When FeRhO3 (P63/mmc) is calculated with PBE0, the calculated E_g^dir is 3.06 eV, the density is 6.51 g/cm3 and the signed distance to the hull of all other phases (positive above) is -5 meV/atom.
When ThAl4C4 (I4/m) is calculated with r2SCAN + SOC (remark: The undoped crystal's own electrons and holes change the coefficient by 10 μV/K or more up to 10¹⁹ per cm³ at 300 K, up to 10²⁰ at 600 K and up to 10²⁰ at 900 K, and the second set's often at heavier doping and lower temperature too. Those values, of which some even have their sign reversed, hang on the gap, and on giving electrons and holes the same relaxation time. r2SCAN usually makes a gap too narrow. HSE06 gives these bands a gap of 0.35 eV), the S_a (undoped, 300 K) is -67 uV/K, the S_a (undoped, 600 K) is 0 uV/K, the S_a (undoped, 900 K) is 32 uV/K, the Seebeck coefficient S_c of the undoped material at 300 K is -291 uV/K, the Seebeck coefficient S_c of the undoped material at 600 K is -222 uV/K and the Seebeck coefficient S_c of the undoped material at 900 K is -181 uV/K.
When Si is calculated with HSE06 + SOC, the Seebeck coefficient S of the undoped material at 600 K is -95 uV/K and the Seebeck coefficient S of the undoped material at 900 K is -58 uV/K.
When Gd2Co7B3 (P6/mmm) is calculated with r2SCAN, the mean Bader charge on gadolinium atoms is 1.45 e, the mean Bader charge on cobalt atoms is -0.20 e and the mean Bader charge on boron atoms is -0.50 e.
When Ta2S3 (P21/m) is calculated with r2SCAN, the optical reflectivity R at 450 nm is 36 %, the optical reflectivity R at 550 nm is 35 %, the optical reflectivity R at 633 nm is 34 % and the optical reflectivity R at 650 nm is 33 %.
We ran SOGGA on a neutral Ge interstitial in SrMgZn2Ge2 (P-3m1) (24-atom cell) and found that its mean density of states in a window of roughly ±0.4 eV centred on E_F is 0.293 states/eV per atom.
We ran r2SCAN on BeGeP2 (I-42d) and found that its Kurtz–Perry effective second-harmonic generation coefficient d_KP is 25.4 pm/V, its d_max for E(2ω) ∥ E(ω) is 34.8 pm/V and its Miller's ratio is 0.040 pm/V.
We ran r2SCAN on SmAuSn (P63mc) and found that its Sn 5p PDOS per atom integrated over occupied states is 3.1 and its E_F-referenced center of mass of the occupied Sn 5p partial DOS is -3.06 eV.